Formula  Symmetry  Method  Result
Sr₄ZnO₅  C2/m, no. 12  r2SCAN meta-GGA  volume of the conventional unit cell (80 atoms) 1284 Å³
LaPdGe₂Si  I4mm, no. 107  AM05  volume of the conventional unit cell 192.0 Å³; number of atoms in the cell 10
TaZnAl₂  I-4m2, no. 119  SevenNet-0 (machine-learned potential)  volume of the conventional unit cell 125.2 Å³; number of atoms in the cell 8; volume per atom 15.65 Å³
K₃NbWO₇  Cm, no. 8  r2SCAN meta-GGA  volume of the conventional unit cell 343.7 Å³; number of atoms in the cell 24; volume per atom 14.32 Å³
Ba₅Bi₂O₂  P4/mmm, no. 123  MS1  volume of the conventional unit cell (9 atoms) 311.4 Å³; volume per atom 34.59 Å³
Cd₃Zn₄Te₇  Cm, no. 8  Stillinger-Weber (force field)  volume of the conventional unit cell (28 atoms) 858.5 Å³; volume per atom 30.66 Å³
K₂LaNdO₄  I-4m2, no. 119  DFT (PBEsol)  volume of the conventional unit cell 275.6 Å³; number of formula units Z 2
GeC₅Si₂  Cm, no. 8  PET-OMAD-S (machine-learned potential)  volume of the conventional unit cell (Z = 2) 151.3 Å³; volume per atom 9.457 Å³
Ca₂Ga₂GeO₇  P2₁, no. 4  r2SCAN meta-GGA  volume of the conventional unit cell (24 atoms) 322.8 Å³
Ba₂CuHfS₅  Cmc2₁, no. 36  r2SCAN+rVV10  volume of the conventional unit cell 869.4 Å³; number of atoms in the cell 36
Sc4FeAl3  P4/mmm  r2SCAN meta-GGA  volume of the conventional unit cell 148.4 Å³; number of atoms in the cell 8
TiPt₂Al  P4/mmm, no. 123  HSE12  volume of the conventional unit cell (4 atoms) 58.33 Å³
Hf₂S  P-3m1, no. 164  r2SCAN meta-GGA  volume of the conventional unit cell (Z = 1) 57.91 Å³
Cs₃CoO₄  I-42m, no. 121  r2SCAN+U  volume of the conventional unit cell (Z = 2) 374.4 Å³; volume per atom 23.40 Å³
Nb₂B  R3m, no. 160  SevenNet-l3i5 (machine-learned potential)  volume of the conventional unit cell (hexagonal axes, Z = 6) 255.4 Å³
Hg2Cu3S3Te2  R3m  DFT-LDA  volume of the conventional unit cell (hexagonal axes) 658.5 Å³; number of atoms in the cell 30; volume per atom 21.95 Å³
BaSrBi4O8  Cm  r2SCAN+D3(BJ)  volume of the conventional unit cell 517.1 Å³; number of atoms in the cell 28
ordered CuGaSe₁.₇₅Te₀.₂₅  P3m1, no. 156  rev-vdW-DF2  volume of the conventional unit cell 369.3 Å³; number of atoms in the cell 16; volume per atom 23.08 Å³
SrCa₂Si₃O₉  P-1, no. 2  r2SCAN meta-GGA  volume of the conventional unit cell 383.7 Å³; number of atoms in the cell 30
LaPtSi  I4₁md, no. 109  DFT (PBE)  volume of the conventional unit cell (12 atoms) 268.1 Å³; volume per atom 22.34 Å³
Hf₈Si₇Ge  C2/m, no. 12  DFT (PBEsol)  volume of the conventional unit cell 549.9 Å³; number of formula units Z 2
La₆Y₁₃Pt₄₅  R3m, no. 160  r2SCAN meta-GGA  volume of the conventional unit cell (hexagonal axes) 3565 Å³; number of atoms in the cell 192
NdScO₃  Pnma, no. 62  SCAN  volume of the conventional unit cell 257.6 Å³; number of atoms in the cell 20
BaTe₃  P-42₁m, no. 113  HSE06 hybrid DFT  volume of the conventional unit cell (Z = 2) 284.9 Å³